Simulation summary

## Ca2LaGeP [P4mm]
r2SCAN results
volume of the conventional unit cell (5 atoms): 165.9 Å³

## Cd$_2$InZnSr [#5]
OFR2 results
volume of the conventional unit cell (Z = 2): 243.4 Å³

## BeGaSiN3 [Cc]
LDA results
volume of the conventional unit cell (24 atoms): 221.8 Å³
volume per atom: 9.240 Å³

## caesium bismuthide (Cs$_3$Bi) [#225]
r2SCAN results
volume of the conventional unit cell: 823.8 Å³
number of atoms in the cell: 16

## SnNiF$_6$ [#148]
vdW-DF-C09 results
remark: doubtful: it relaxed to a cell whose proportions differ from the given one's by over 8%
volume of the conventional unit cell (hexagonal axes): 287.0 Å³
number of atoms in the cell: 24

## V2O5 [Cmcm]
r²SCAN+rVV10 results
volume of the conventional unit cell: 306.9 Å³
number of atoms in the cell: 28

## Sn$_3$HfO$_8$ [#51]
r2SCAN results
volume of the conventional unit cell (48 atoms): 586.1 Å³
volume per atom: 12.21 Å³

## TlBr [Cmcm]
PBE results
volume of the conventional unit cell (Z = 4): 293.9 Å³
volume per atom: 36.74 Å³